We ran an optimally tuned hybrid (PBE-based, with a spin-orbit correction) on Ga2TeS2 in I41md, No. 109 and found that its calculated energy difference ΔEg between the smallest direct and fundamental band gaps using the optimally tuned (OT) hybrid is 0.02 eV. We ran an optimally tuned hybrid (PBE-based, with a spin-orbit correction) on Li2Ta4O11 in R-3c and found that its calculated energy difference ΔEg between the smallest direct and fundamental band gaps using the optimally tuned (OT) hybrid is 0.24 eV.